BaCdSn [P6$_{3}$/mmc, no. 194]
functional: HSE06
lowest zone-centre optic mode frequency (negative when imaginary): 29.89 cm-1

Pb2CaSnTe4 [P2/m]
functional: PBEsol
lowest zone-centre optic mode frequency (negative when imaginary): 26.42 cm-1
directionally averaged lattice thermal conductivity κ$_{L}$ at 300 K: 1.676 W/(m·K)
direction-averaged lattice contribution to the thermal conductivity at 300 K with every element isotopically pure: 1.684 W/(m·K)

palmierite-type Ba$_{3}$V$_{2}$O$_{8}$, biaxial ε$_{∥}$ = -0.5%, (0001) plane
functional: r2SCAN
lowest zone-centre optic mode frequency (negative when imaginary): 43.52 cm-1
orientationally averaged electronic relative permittivity ε$_{r}$,∞: 3.693
direction-averaged n(0): 1.922
Δn (n$_{e}$ − n$_{o}$): 0.010

CaSbAsO$_{6}$ [P312, no. 149]
functional: r2SCAN
lowest zone-centre optic mode frequency (negative when imaginary): 161.1 cm-1
directionally averaged lattice thermal conductivity κ$_{L}$ at 300 K: 12.09 W/(m·K)
lattice contribution to the thermal conductivity normal to the c axis at 300 K: 15.13 W/(m·K)
lattice contribution to the c-axis thermal conductivity at 300 K: 6.017 W/(m·K)
direction-averaged lattice contribution to the thermal conductivity at 300 K with every element isotopically pure: 12.20 W/(m·K)